* hexagonal NbCrSi in #189: PBE volume of the unit cell 126.6 Å³, number of formula units Z 3
* orthorhombic Cs₂ZrO₃ in #63: PBE0 unit cell volume (24 atoms) 523.4 Å³, volume per atom 21.81 Å³
* W4Mo3 in Fmmm: LAK conventional cell volume 459.7 Å³, number of formula units Z 4
* hexagonal NaCuSe in #194: SevenNet-l3i5 (machine-learned potential) unit cell volume 122.1 Å³, number of atoms in the cell 6
* orthorhombic BaCaPtSi₃ in #69: r2SCAN unit cell volume 1128 Å³, number of formula units Z 8
* Mg3BN3 in P4/mmm: r2SCAN cell volume V 74.62 Å³, number of atoms in the cell 7
* CuAu-ordered GaP₀.₅As₀.₅: GFN1-xTB (tight binding) volume of the unit cell (4 atoms) 92.71 Å³, volume per atom 23.18 Å³
* rhombohedral Ba₆MgZnO₈ in #155: r2SCAN cell volume (hexagonal axes) 900.3 Å³, number of formula units Z 3
* rhombohedral Sc₃AlN₄ in #166: PET-OMat-S (machine-learned potential) unit cell volume (hexagonal axes) 258.3 Å³, number of formula units Z 3, volume per atom 10.76 Å³
* monoclinic YBi₂ScO₈ in #5: r2SCAN+rVV10 volume of the unit cell (24 atoms) 298.3 Å³, volume per atom 12.43 Å³
* monoclinic Nb₂PtTe₄ in #12: r2SCAN unit cell volume (Z = 2) 336.0 Å³
* delta′-LiAl3 in Pm-3m: r2SCAN volume of the conventional unit cell (Z = 1) 64.04 Å³
* trigonal In₃AlN₃Sb in #156: r2SCAN cell volume 146.7 Å³, number of formula units Z 1
* tetragonal Zr₄Si₄SeS₃ in #107: SCAN+rVV10 unit-cell volume 416.4 Å³, number of formula units Z 2
* orthorhombic Ti₄CN₃ in #65: PET-OMAD-S (machine-learned potential) unit cell volume (Z = 2) 150.6 Å³
* Y8SiTe3Se3 in R-3m: r2SCAN+rVV10 unit-cell volume (hexagonal axes, 45 atoms) 1239 Å³, volume per atom 27.54 Å³
* NiAl7 in I4/mmm: r2SCAN cell volume V (16 atoms) 237.5 Å³, volume per atom 14.84 Å³
* Cu5InF8 in I-4: SevenNet-0 (machine-learned potential) unit-cell volume 387.7 Å³, number of formula units Z 2
* monoclinic SiC₄N₄H₁₀ in #4: r2SCAN cell volume 413.1 Å³, number of atoms in the cell 38, volume per atom 10.87 Å³
* tetradymite Bi₂Te₂S: rev-vdW-DF2 cell volume (hexagonal axes, Z = 3) 477.4 Å³, volume per atom 31.83 Å³
* monoclinic Cu₂ZnHfSe₃Te in #8: PBEsol unit cell volume (Z = 2) 353.0 Å³
* tetragonal Sc₂IrCo in #123: LDA volume of the conventional unit cell (Z = 1) 60.07 Å³, volume per atom 15.02 Å³
* tetragonal Sr₂PdGa₄Ge₃ in #115: r2SCAN cell volume V (Z = 1) 211.5 Å³
* monoclinic La₇YO₁₂ in #6: r2SCAN unit cell volume 309.2 Å³, number of atoms in the cell 20, volume per atom 15.46 Å³
* hexagonal ordered Cd₀.₅Zn₀.₅S₀.₅Se₀.₅ in #187: r2SCAN+rVV10 cell volume 155.8 Å³, number of atoms in the cell 8
* hexagonal SrHgSn in #186: PBEsol cell volume V (6 atoms) 167.6 Å³
* WZ InAs: PBE unit cell volume (Z = 2) 117.9 Å³
* orthorhombic VSe₂ in #63: r2SCAN+D3(BJ) unit-cell volume (Z = 4) 244.7 Å³
* rhombohedral Sc₂Te₂S in #166: HSE06+D3(BJ) unit cell volume (hexagonal axes) 362.2 Å³, number of atoms in the cell 15
* orthorhombic Tl₂CoCl₄ in #62: r2SCAN+U+rVV10 cell volume (28 atoms) 785.1 Å³
* orthorhombic Pt₃Ag in #25: HSE06 unit cell volume 62.57 Å³, number of atoms in the cell 4
* tetragonal CrRh in #123: MACE-MPA-0 (machine-learned potential) unit cell volume 26.56 Å³, number of formula units Z 1